Calculated properties

DFT (r2SCAN) gives the (10-14) surface of CdMoN2 (P63/mmc) an E$_{vac}$ − E$_F$ of 4.55 eV.

DFT (r2SCAN) predicts that a (1 0 1)-oriented surface of tricobalt phosphide (P4/nmm, no. 129) has an E$_{vac}$ − E$_F$ of 4.42 eV.